Simulation summary

AM05 gives LaOs4Sb12 (Im-3) a volume of the conventional unit cell (34 atoms) of 803.8 Å³. r²SCAN predicts that Ge2Sb2S5 (Cm) has a volume of the conventional unit cell (Z = 2) of 431.8 Å³. r2SCAN+rVV10 predicts that AgBi5Te2 (P-3m1) has a unit cell volume (Z = 2) of 532.5 Å³. MACE-MPA-0 (machine-learned potential) predicts that MgPbS2 (P-4m2) has a volume of the conventional unit cell (Z = 1) of 117.1 Å³. r2SCAN+rVV10 gives C11H12O5N2 (P1) a unit-cell volume (30 atoms) of 273.0 Å³. GGA-PBEsol gives antiperovskite La3InN (Pm-3m) a conventional cell volume of 129.8 Å³ and a number of atoms in the cell of 5. PET-OMAD-S (machine-learned potential) gives Ga5N3P2 (R3m) a unit-cell volume (hexagonal axes, 30 atoms) of 435.3 Å³. HSE06+D3 gives Na2HfCl6 (R-3) a cell volume (hexagonal axes) of 668.0 Å³ and a number of atoms in the cell of 27. r²SCAN predicts that Mg5SeS4 (R-3m) has a unit cell volume (hexagonal axes, 30 atoms) of 544.8 Å³. r²SCAN gives Zr9C8Sb2 (P-6m2) a unit-cell volume (Z = 2) of 585.6 Å³. MACE-MPA-0 (machine-learned potential) gives Sc3LaO6 (R3) a unit cell volume (hexagonal axes) of 389.9 Å³ and a number of atoms in the cell of 30. BLYP predicts that SrAg2Se2 (R-3m) has a cell volume (hexagonal axes, Z = 3) of 395.6 Å³.